First-principles data

V3Te2Se [P-6m2]; PBEsol; cell volume V 111.8 Å³; number of formula units Z 1